Simulation summary

| Crystal | Symmetry | Method | Result |
|---|---|---|---|
| La₃Al₄Sn₂ | P6̄2m | r²SCAN | plasma frequency 1.88 eV; rms Fermi velocity 3.75 ×10⁵ m/s; resistivity times mean free path 57.4 ×10⁻¹⁶ Ω m²; lowest plasma frequency 1.15 eV; highest plasma frequency 2.81 eV; resistivity times mean free path along best axis 28.0 ×10⁻¹⁶ Ω m² |
| Ti4N3 | C2/m | r²SCAN | nearest neighbours (Ti–N) 2.04 Å |
| GaSb/In0.125Ga0.875Sb on GaSb(001) | - | HSE06+SOC | electron barrier from the first layer into the second -0.088 eV; hole barrier from the first layer into the second -0.048 eV; calculated first layer's gap 0.589 eV; calculated second layer's gap 0.453 eV |
| TmPt2 | Fd-3m | r²SCAN | elastic constant (C11) 268 GPa; elastic constant (C12) 147 GPa; elastic constant (C44) 101 GPa |